cubic CaLa2O4 (calcium lanthanum oxide) (No. 227)
functional: MACE-MPA-0 (machine-learned potential)
conventional cell volume (56 atoms): 1060 Å³

hexagonal LuCuSi (lutetium copper silicide) (No. 194)
functional: GGA-PBE
conventional cell volume: 105.8 Å³
number of formula units Z: 2
volume per atom: 17.63 Å³

Rb2HgSn (Cmcm)
functional: r2SCAN meta-GGA
conventional cell volume (Z = 4): 669.1 Å³

Mg3N (P63/mmc)
functional: r2SCAN meta-GGA
conventional cell volume: 137.4 Å³
number of atoms in the cell: 8

cubic Yb4As3 (ytterbium arsenide) (No. 220)
functional: r2SCAN+rVV10
conventional cell volume: 658.0 Å³
number of formula units Z: 4
volume per atom: 23.50 Å³

monoclinic Mg2ZnHg3O6 (magnesium zinc mercury oxide) (No. 12)
functional: r2SCAN meta-GGA
conventional cell volume (Z = 2): 320.8 Å³
volume per atom: 13.37 Å³

orthorhombic PbHg2ZnTe4 (lead mercury zinc telluride) (No. 25)
functional: MACE-MPA-0 (machine-learned potential)
conventional cell volume (8 atoms): 304.1 Å³

cubic Mo (No. 229)
functional: EAM (force field)
conventional cell volume: 31.26 Å³
number of atoms in the cell: 2